formula  space group  method  result
ZrCr2AlC2 (zirconium chromium aluminum carbide)  P63/mmc, no. 194  GGA-PBEsol  volume of the unit cell 141.1 Å³; number of formula units Z 2
Ta2RhZn intermetallic  C2/m, no. 12  r²SCAN  unit cell volume 626.4 Å³; number of formula units Z 10
Hf2B3 (hafnium boride)  Cmcm, no. 63  r²SCAN  cell volume V (Z = 4) 221.6 Å³; volume per atom 11.08 Å³
MnNiPt6 intermetallic  I4/mmm, no. 139  MACE-MPA-0 (machine-learned potential)  unit cell volume (Z = 2) 237.9 Å³
Sc3CoGe3 (scandium cobalt germanide)  C2/m, no. 12  r²SCAN  conventional cell volume 492.2 Å³; number of atoms in the cell 28
HfTi2GeO8  Pm, no. 6  GGA-PBEsol  cell volume (12 atoms) 203.5 Å³
Sc3SeP2  Immm, no. 71  HSE  cell volume V 229.1 Å³; number of formula units Z 2; volume per atom 19.09 Å³
CdCl2-type nickel dioxide  -  r2SCAN+U+rVV10  volume of the unit cell (hexagonal axes, Z = 3) 95.49 Å³